{"compound": "monoclinic CdSrCsBr5", "space_group": "C2/c", "method": "r²SCAN+rVV10", "nearest-neighbour Cd–Br distance [Å]": 2.60, "nearest-neighbour Sr–Br distance [Å]": 2.91, "nearest-neighbour Cs–Br distance [Å]": 3.47}